Simulation summary

Calculations on AmOBr (americium(III) oxybromide) in P4/nmm, tetragonal with r2SCAN yield a G of 22.4 GPa, a modulus of elasticity of 53.8 GPa, a transverse contraction ratio of 0.20, a volumetric mass density of 8.56 g/cc, a bulk modulus B of 15.8 GPa and an elastic anisotropy index Aᵁ of 5.5.
Calculations on WPd2 in I4/mmm, tetragonal with r2SCAN yield a G of 95.7 GPa, a modulus of elasticity of 252 GPa, a transverse contraction ratio of 0.32, a volumetric mass density of 14.6 g/cc, a bulk modulus B of 227 GPa and an elastic anisotropy index Aᵁ of 0.87.
With r2SCAN, we obtain for Y2ZrZn6 in P6/mmm a G of 55.7 GPa, a modulus of elasticity of 137 GPa, a transverse contraction ratio of 0.23, a volumetric mass density of 6.48 g/cc, a bulk modulus B of 83.7 GPa and an elastic anisotropy index Aᵁ of 0.35.
Calculations on RuSbTe in Pmn21 with r2SCAN yield a G of 71.7 GPa, a modulus of elasticity of 178 GPa, a transverse contraction ratio of 0.24, a volumetric mass density of 8.58 g/cc, a bulk modulus B of 113 GPa and an elastic anisotropy index Aᵁ of 0.79. Measurements on RuSbTe (arsenopyrite type, P21/c) find a density of 8.87 g/cm³ (298 K, X-ray density).
Calculations on TiMnGaC in P-3m1 with r2SCAN yield a G of 114 GPa, a modulus of elasticity of 272 GPa, a transverse contraction ratio of 0.20, a volumetric mass density of 6.11 g/cc, a bulk modulus B of 150 GPa and an elastic anisotropy index Aᵁ of 0.02.
Calculations on NiIr2S4 in Fd-3m, cubic with r2SCAN yield a G of 42.3 GPa, a modulus of elasticity of 110 GPa, a transverse contraction ratio of 0.31, a volumetric mass density of 8.14 g/cc, a bulk modulus B of 94.5 GPa and an elastic anisotropy index Aᵁ of 0.09.
With PBEsol, we obtain for CaSn3 in Pm-3m, cubic a G of 28 GPa and a modulus of elasticity of 72 GPa.
With r2SCAN, we obtain for Sc5O2 in C2/c, monoclinic a G of 64.5 GPa, a modulus of elasticity of 160 GPa, a transverse contraction ratio of 0.24, a volumetric mass density of 3.64 g/cc, a bulk modulus B of 102 GPa and an elastic anisotropy index Aᵁ of 0.09.